Computed values

1. FeSb2O6 [P1]: r²SCAN+U shear modulus G 95.1 GPa, elastic modulus 235 GPa
2. Rb₂BaCrBr₆ [P1̄]: r²SCAN+rVV10 ΔE_f -1.84 eV atom⁻¹
3. CaGeN₂ [Pna2₁]: DFT (r2SCAN) effective mass of electrons 0.33 m_e
4. TiTcAl₆ [P4/mmm]: DFT (r2SCAN) mean atomic volume 15.0 A^3/atom